Simulation summary

Within DFT-r2SCAN, Fe2VY (P4/mmm) is found to have an absorption cross section per unit volume of a small sphere in water from 400 to 700 nm of 16 μm²/μm³ and an absorption cross section per unit volume of a small sphere in water from 700 to 1350 nm of 4.7 μm²/μm³.
Pt3RhTa (C2/c) was studied in DFT-r2SCAN, where its absorption cross section per unit volume of a small sphere in water from 400 to 700 nm equals 9.2 μm²/μm³ and its absorption cross section per unit volume of a small sphere in water from 700 to 1350 nm equals 4.1 μm²/μm³.
Within DFT-r2SCAN, In3Cu8Mg (R3m) is found to have an absorption cross section per unit volume of a small sphere in water from 400 to 700 nm of 13 μm²/μm³ and an absorption cross section per unit volume of a small sphere in water from 700 to 1350 nm of 4.9 μm²/μm³.
Al3Cu2Sr2 (C2/m) was studied in DFT-r2SCAN, where its absorption cross section per unit volume of a small sphere in water from 400 to 700 nm equals 19 μm²/μm³ and its absorption cross section per unit volume of a small sphere in water from 700 to 1350 nm equals 6.6 μm²/μm³.
PtIr3Mg2Ge4 (P-4m2) was studied in DFT-r2SCAN, where its absorption cross section per unit volume of a small sphere in water from 400 to 700 nm equals 17 μm²/μm³ and its absorption cross section per unit volume of a small sphere in water from 700 to 1350 nm equals 6.0 μm²/μm³.
AlCo4Se8 (F-43m) was studied in DFT-r2SCAN, where its absorption cross section per unit volume of a small sphere in water from 400 to 700 nm equals 16 μm²/μm³ and its absorption cross section per unit volume of a small sphere in water from 700 to 1350 nm equals 4.7 μm²/μm³.
Co2Fe3 (I4/mmm) was studied in DFT-r2SCAN, where its absorption cross section per unit volume of a small sphere in water from 400 to 700 nm equals 14 μm²/μm³ and its absorption cross section per unit volume of a small sphere in water from 700 to 1350 nm equals 6.0 μm²/μm³.
Ga2Ni6B (Fm-3m) was studied in DFT-r2SCAN, where its absorption cross section per unit volume of a small sphere in water from 400 to 700 nm equals 24 μm²/μm³ and its absorption cross section per unit volume of a small sphere in water from 700 to 1350 nm equals 3.7 μm²/μm³.
Pb2CsF7 (Cmmm) was studied in DFT-r2SCAN, where its absorption cross section per unit volume of a small sphere in water from 400 to 700 nm equals 1.5 μm²/μm³ and its absorption cross section per unit volume of a small sphere in water from 700 to 1350 nm equals 30 μm²/μm³.
Y2ScGa (P4/mmm) was studied in DFT-r2SCAN, where its absorption cross section per unit volume of a small sphere in water from 400 to 700 nm equals 16 μm²/μm³ and its absorption cross section per unit volume of a small sphere in water from 700 to 1350 nm equals 5.8 μm²/μm³.
Hf2Ga3Al3 (Pmmm) was studied in DFT-r2SCAN, where its absorption cross section per unit volume of a small sphere in water from 400 to 700 nm equals 15 μm²/μm³ and its absorption cross section per unit volume of a small sphere in water from 700 to 1350 nm equals 4.1 μm²/μm³.
Rh5Ti2Hf (Pbam) was studied in DFT-r2SCAN, where its absorption cross section per unit volume of a small sphere in water from 400 to 700 nm equals 8.7 μm²/μm³ and its absorption cross section per unit volume of a small sphere in water from 700 to 1350 nm equals 3.4 μm²/μm³.
PtPdLa (Cmcm) was studied in DFT-r2SCAN, where its absorption cross section per unit volume of a small sphere in water from 400 to 700 nm equals 13 μm²/μm³ and its absorption cross section per unit volume of a small sphere in water from 700 to 1350 nm equals 5.3 μm²/μm³.
NiHf2Si2 (P4/mbm) was studied in DFT-r2SCAN, where its absorption cross section per unit volume of a small sphere in water from 400 to 700 nm equals 13 μm²/μm³ and its absorption cross section per unit volume of a small sphere in water from 700 to 1350 nm equals 3.5 μm²/μm³.
Au6Pd6Ca (Immm) was studied in DFT-r2SCAN, where its absorption cross section per unit volume of a small sphere in water from 400 to 700 nm equals 21 μm²/μm³ and its absorption cross section per unit volume of a small sphere in water from 700 to 1350 nm equals 5.8 μm²/μm³.
Within DFT-r2SCAN, Ga4Cu2Hf3 (C2/m) is found to have an absorption cross section per unit volume of a small sphere in water from 400 to 700 nm of 13 μm²/μm³ and an absorption cross section per unit volume of a small sphere in water from 700 to 1350 nm of 5.6 μm²/μm³.